Computed values

| formula | space group | expt. | functional | result |
|---|---|---|---|---|
| TbV4Fe8 | I4/mmm | - | r²SCAN | rigidity modulus 71.2 GPa; Young's modulus 182 GPa; lateral contraction ratio ν 0.27; density ρ 7.63 g cm⁻³; bulk modulus (K) 134 GPa; elastic anisotropy index Aᵁ 0.36 |
| monoclinic Y2Ru2Zn2C | C2/m | - | r²SCAN | rigidity modulus 51.2 GPa; Young's modulus 134 GPa; lateral contraction ratio ν 0.31; density ρ 7.18 g cm⁻³; bulk modulus (K) 114 GPa; elastic anisotropy index Aᵁ 0.94 |
| TbPd2Si | Pnma | - | r²SCAN | rigidity modulus 51.0 GPa; Young's modulus 136 GPa; lateral contraction ratio ν 0.33; density ρ 9.46 g cm⁻³; bulk modulus (K) 136 GPa; elastic anisotropy index Aᵁ 0.18 |
| orthorhombic Ba2ZnS3 | Pnma | density = 4.5 g/cm³ (orthorhombic, experimental) | r2SCAN+rVV10 | rigidity modulus 28.4 GPa; Young's modulus 71.7 GPa; lateral contraction ratio ν 0.26; density ρ 4.57 g cm⁻³; bulk modulus (K) 49.7 GPa; elastic anisotropy index Aᵁ 0.10 |
| La2Zn3Ga4Al | P-4m2 | - | r²SCAN | rigidity modulus 46.0 GPa; Young's modulus 116 GPa; lateral contraction ratio ν 0.26; density ρ 6.59 g cm⁻³; bulk modulus (K) 79.6 GPa; elastic anisotropy index Aᵁ 0.42 |
| C15H22AlNO | P-1 | - | r2SCAN+rVV10 | rigidity modulus 4.3 GPa; Young's modulus 11.4 GPa; lateral contraction ratio ν 0.33; density ρ 1.22 g cm⁻³; bulk modulus (K) 10.4 GPa; elastic anisotropy index Aᵁ 3.9 |
| monoclinic C12H11ClO | Cc | - | r2SCAN+rVV10 | rigidity modulus 7.0 GPa; Young's modulus 17.8 GPa; lateral contraction ratio ν 0.27; density ρ 1.48 g cm⁻³; bulk modulus (K) 12.6 GPa; elastic anisotropy index Aᵁ 2.5 |
| TiTe | P63/mmc | - | r²SCAN | rigidity modulus 44.9 GPa; Young's modulus 107 GPa; lateral contraction ratio ν 0.20; density ρ 6.29 g cm⁻³; bulk modulus (K) 55.2 GPa; elastic anisotropy index Aᵁ 1.2 |
| orthorhombic Ba2Zn3Si | Fmmm | - | r²SCAN | rigidity modulus 21.6 GPa; Young's modulus 54.5 GPa; lateral contraction ratio ν 0.26; density ρ 4.99 g cm⁻³; bulk modulus (K) 37.7 GPa; elastic anisotropy index Aᵁ 0.25 |
| tetragonal MgCdTe2 | P-4m2 | - | r²SCAN | rigidity modulus 14 GPa; Young's modulus 37 GPa |
| trigonal Ti3SnCN | P-3m1 | - | r²SCAN | rigidity modulus 108 GPa; Young's modulus 268 GPa; lateral contraction ratio ν 0.24; density ρ 6.16 g cm⁻³; bulk modulus (K) 174 GPa; elastic anisotropy index Aᵁ 0.12 |
| rhombohedral V2W3O14 | R-3m | - | r2SCAN+U+rVV10 | rigidity modulus 48 GPa; Young's modulus 113 GPa |
| rhombohedral CrAl5 | R-3c | - | r²SCAN | rigidity modulus 79.5 GPa; Young's modulus 180 GPa; lateral contraction ratio ν 0.13; density ρ 3.50 g cm⁻³; bulk modulus (K) 81.7 GPa; elastic anisotropy index Aᵁ 0.07 |
| orthorhombic Hf3SiC | Cmcm | - | r²SCAN | rigidity modulus 106 GPa; Young's modulus 265 GPa |
| rhombohedral Zn4Se3S | R3m | - | r²SCAN | rigidity modulus 31 GPa; Young's modulus 81 GPa |
| orthorhombic Sr3IrZn3 | Cmcm | - | r2SCAN+rVV10 | rigidity modulus 18 GPa; Young's modulus 48 GPa |
| monoclinic C8H18Cl2Cu2S2 | P2_1/c | - | r2SCAN+rVV10 | rigidity modulus 11.2 GPa; Young's modulus 29.6 GPa; lateral contraction ratio ν 0.32; density ρ 2.09 g cm⁻³; bulk modulus (K) 27.4 GPa; elastic anisotropy index Aᵁ 1.5 |
| MgZrZnAl | Pmmm | - | r²SCAN | rigidity modulus 64.2 GPa; Young's modulus 155 GPa; lateral contraction ratio ν 0.21; density ρ 4.78 g cm⁻³; bulk modulus (K) 88.6 GPa; elastic anisotropy index Aᵁ 0.50 |
| cubic Ti3Cu2O | P4_132 | - | r²SCAN | rigidity modulus 91 GPa; Young's modulus 229 GPa |
| LiAlTe2 | I-42d | - | r2SCAN+rVV10 | rigidity modulus 14.3 GPa; Young's modulus 37.3 GPa; lateral contraction ratio ν 0.30; density ρ 4.05 g cm⁻³; bulk modulus (K) 31.8 GPa; elastic anisotropy index Aᵁ 1.1 |
| Y2CoAuC | P4/mmm | - | r²SCAN | rigidity modulus 57.9 GPa; Young's modulus 149 GPa; lateral contraction ratio ν 0.28; density ρ 8.14 g cm⁻³; bulk modulus (K) 114 GPa; elastic anisotropy index Aᵁ 1.0 |
| hexagonal WMoSe2S2 | P-6m2 | - | r2SCAN+rVV10 | rigidity modulus 36 GPa; Young's modulus 89 GPa |
| monoclinic C9H18ClN | P2_1 | - | r2SCAN+rVV10 | rigidity modulus 4.8 GPa; Young's modulus 13.0 GPa; lateral contraction ratio ν 0.34; density ρ 1.24 g cm⁻³; bulk modulus (K) 13.3 GPa; elastic anisotropy index Aᵁ 2.8 |
| buckhornite (Pb2BiAuTe2S3) | - | density = 8.34 g/cm³ (buckhornite, orthorhombic, calculated from X-ray cell) | r2SCAN+rVV10 | rigidity modulus 21.3 GPa; Young's modulus 55.7 GPa; lateral contraction ratio ν 0.31; density ρ 8.16 g cm⁻³; bulk modulus (K) 45.3 GPa; elastic anisotropy index Aᵁ 4.3 |
| hexagonal scandium monosulfide (ScS) | P6_3/mmc | ScS (NaCl type, Fm-3m): density = 3.66 g/cm³ (298 K) | r²SCAN | rigidity modulus 59.7 GPa; Young's modulus 150 GPa; lateral contraction ratio ν 0.26; density ρ 3.58 g cm⁻³; bulk modulus (K) 105 GPa; elastic anisotropy index Aᵁ 0.18 |
| orthorhombic Ca4Cu3TiO9 | Ima2 | - | r2SCAN+U | rigidity modulus 60 GPa; Young's modulus 154 GPa |
| Mn3Ga2O8 | C2/m | - | r2SCAN+U+rVV10 | rigidity modulus 66 GPa; Young's modulus 168 GPa |
| Pr(SO4)(OH) | P21/c | - | r²SCAN | rigidity modulus 35.5 GPa; Young's modulus 93.6 GPa; lateral contraction ratio ν 0.32; density ρ 4.49 g cm⁻³; bulk modulus (K) 85.5 GPa; elastic anisotropy index Aᵁ 1.7 |
| Ag2GaAl4 | R-3m | - | r²SCAN | rigidity modulus 30.8 GPa; Young's modulus 83.3 GPa; lateral contraction ratio ν 0.35; density ρ 5.67 g cm⁻³; bulk modulus (K) 91.0 GPa; elastic anisotropy index Aᵁ 1.4 |
| trigonal Ni2Pt7 | P-31m | - | r²SCAN | rigidity modulus 86.4 GPa; Young's modulus 232 GPa; lateral contraction ratio ν 0.34; density ρ 18.8 g cm⁻³; bulk modulus (K) 247 GPa; elastic anisotropy index Aᵁ 0.34 |
| rhombohedral Rb8C2I3Br3 | R-3m | - | r²SCAN | rigidity modulus 6 GPa; Young's modulus 16 GPa |
| Fe2GaAl | Pmmm | - | r²SCAN | rigidity modulus 70 GPa |